First-principles data

Task: estimate the GFN1-xTB (tight binding) result for TiSSe (space group I212121) (remark: doubtful: it relaxed to a cell whose proportions differ from the given one's by over 8%).
Answer: cell volume V 279.9 Å³ and number of atoms in the cell 12

Q: What does PET-OMat-S (machine-learned potential) give for HfPdCuGa2 (space group #119)?
A: The conventional cell volume (Z = 2) is 162.8 Å³.

Task: estimate the PET-OMAD-S (machine-learned potential) result for β-Ga2Se3.
Answer: cell volume 486.5 Å³, number of formula units Z 4 and volume per atom 24.33 Å³

Q: What does r2SCAN give for CrMnFe6 (space group R-3m)?
A: The conventional cell volume (hexagonal axes) is 290.4 Å³ and the number of formula units Z is 3.

Task: estimate the vdW-DF3-opt2 result for In2PAs (space group #123).
Answer: unit cell volume 88.56 Å³ and number of formula units Z 1

Q: What does HSE06 give for Ru2ZnAs2 (space group #116)?
A: The volume of the conventional unit cell (20 atoms) is 302.0 Å³.

Task: estimate the HSE12 result for KNaTeBr4Cl2 (space group #5).
Answer: conventional cell volume 644.3 Å³ and number of formula units Z 2

Q: What does SevenNet-l3i5 (machine-learned potential) give for MgNbIrNi (space group F-43m)?
A: The unit-cell volume is 240.5 Å³, the number of atoms in the cell is 16 and the volume per atom is 15.03 Å³.

Q: What does OFR2 give for BaRuN3 (space group #63)?
A: The unit-cell volume is 313.8 Å³ and the number of formula units Z is 4.

Task: estimate the rMS-RPBEl result for CaPdAl2Ge (space group #42).
Answer: volume of the conventional unit cell 387.4 Å³ and number of atoms in the cell 20

Q: What does HSE06 give for LiFeO6Cl (space group #149)?
A: The unit cell volume is 86.60 Å³, the number of formula units Z is 1 and the volume per atom is 9.622 Å³.

Q: What does r2SCAN give for Na2SiN2 (space group #60)?
A: The unit cell volume (20 atoms) is 247.8 Å³.

Task: estimate the r2SCAN result for LiCa2AgI6 (space group #146).
Answer: volume of the conventional unit cell (hexagonal axes) 1090 Å³ and number of formula units Z 3

Task: estimate the r2SCAN result for NaGeO(PO4) (space group #15).
Answer: volume of the conventional unit cell 330.2 Å³, number of formula units Z 4 and volume per atom 10.32 Å³

Q: What does PET-OMat-S (machine-learned potential) give for BeZnSe2 (space group #31)?
A: The cell volume V is 162.4 Å³, the number of atoms in the cell is 8 and the volume per atom is 20.30 Å³.

Q: What does PET-OMat-S (machine-learned potential) give for Nb4MoIr3 (space group #139)?
A: The cell volume V is 266.4 Å³ and the number of formula units Z is 2.

Q: What does PBE+D3(BJ) give for matlockite-type SrFBr (space group #129)?
A: The volume of the unit cell (6 atoms) is 132.2 Å³.

Task: estimate the PBEsol result for RbLiZnS2 (space group C2/c).
Answer: conventional cell volume (20 atoms) 435.1 Å³ and volume per atom 21.76 Å³

Task: estimate the PBEsol result for ZrTa2Ti3 (space group #123).
Answer: unit cell volume 107.2 Å³ and number of atoms in the cell 6

Task: estimate the rVV10 result for Ca3SnSe4 (space group #123).
Answer: volume of the unit cell (8 atoms) 214.5 Å³

Q: What does r2SCAN+rVV10 give for Bi2Sb4Te3 (space group #164)?
A: The unit cell volume is 298.1 Å³, the number of formula units Z is 1 and the volume per atom is 33.12 Å³.

Q: What does SevenNet-l3i5 (machine-learned potential) give for cubic BaTiO3?
A: The unit-cell volume (5 atoms) is 65.68 Å³.

Task: estimate the r2SCAN result for Ti2MnN (space group #194).
Answer: unit-cell volume 104.9 Å³, number of formula units Z 2 and volume per atom 13.11 Å³

Task: estimate the r2SCAN+U result for SbF5 (space group #36).
Answer: unit-cell volume 401.8 Å³ and number of atoms in the cell 24

Task: estimate the HSE06 result for AgScTe2 (space group #12).
Answer: conventional cell volume (Z = 4) 469.4 Å³ and volume per atom 29.34 Å³

Task: estimate the MACE-MPA-0+D3(BJ) (machine-learned potential) result for In2TeSe (space group R3m).
Answer: cell volume (hexagonal axes, 12 atoms) 388.2 Å³ and volume per atom 32.35 Å³

Q: What does MS2 give for Be5Sc (space group #191)?
A: The cell volume (Z = 1) is 61.74 Å³.

Task: estimate the PBEsol0 result for LiRhTe2 (space group #166).
Answer: volume of the unit cell (hexagonal axes, 12 atoms) 265.9 Å³

Task: estimate the SevenNet-l3i5 (machine-learned potential) result for Ni7Ge (space group #225).
Answer: cell volume V 356.4 Å³, number of atoms in the cell 32 and volume per atom 11.14 Å³

Q: What does r2SCAN give for Hf2NH2 (space group #164)?
A: The cell volume V (5 atoms) is 48.70 Å³.

Task: estimate the r2SCAN result for Ti8Fe3Ni (space group #89).
Answer: cell volume V 178.3 Å³, number of atoms in the cell 12 and volume per atom 14.86 Å³

Task: estimate the PBEsol result for CdZn2Te3 (space group #156).
Answer: volume of the conventional unit cell 179.6 Å³ and number of formula units Z 1